* GaHgScO4 in R3m, #160: SevenNet-0 (machine-learned potential) volume of the unit cell (hexagonal axes) 273.2 Å³, number of formula units Z 3
* CuIrZr4 in P4/mmm, #123: r2SCAN meta-GGA volume of the conventional unit cell 116.9 Å³, number of atoms in the cell 6